{"formula": "cadmium germanium phosphide chalcopyrite", "case": "P antisite on the Cd site (P_Cd)", "xc": "r2SCAN with HSE06 band edges", "ε(+2/+1) − Ev [eV]": 0.17, "Ec − ε(+2/+1) [eV]": 1.50, "ε(+1/0) − Ev [eV]": 0.86, "Ec − ε(+1/0) [eV]": 0.81, "ε(0/-1) − Ev [eV]": 1.12, "Ec − ε(0/-1) [eV]": 0.54}